Simulation summary

cubic Ir$_{2}$CoGa (space group Fm$\bar{3}$m); r2SCAN; imaginary dielectric function ε$_{2}$ (interband only) at 3 eV 21; imaginary dielectric function ε$_{2}$ (interband only) at 5 eV 8.4